DFT results

Q: What does PBEsol give for Ir2TiGa (Fm-3m)?
A: The formation energy per atom is -0.66 eV/atom.

Task: estimate the r²SCAN+rVV10 result for half-Heusler YAuPb.
Answer: formation energy per atom -0.81 eV/atom

Task: estimate the r2SCAN result for tetragonal Ag5ZnIn (P4/mmm).
Answer: formation energy per atom 0.04 eV/atom

Task: estimate the r2SCAN result for Mo2GaC MAX phase (P63/mmc).
Answer: formation energy per atom -0.16 eV/atom

Q: What does PBEsol give for trigonal CsHf2N3 (P-3m1)?
A: The formation energy per atom is -1.45 eV/atom.

Task: estimate the r2SCAN result for rhombohedral LiSc3S4 (R-3m).
Answer: formation energy per atom -2.07 eV/atom

Task: estimate the r²SCAN0 result for copper aluminate spinel.
Answer: formation energy per atom -2.66 eV/atom
In experiments on it, the formation enthalpy is -1823 kJ/mol (298 K).

Task: estimate the r2SCAN result for orthorhombic Cr5Rh6Ir (Immm).
Answer: formation energy per atom -0.17 eV/atom